DFT results

compound  symmetry  case  method  cleavage energy E_cl [J m-2]
Sb6S4Se2Te3  Cm, #8  isolated sheet, 2 layers thick  PET-MAD-S 1.6+D3(BJ) (machine-learned potential)  0.32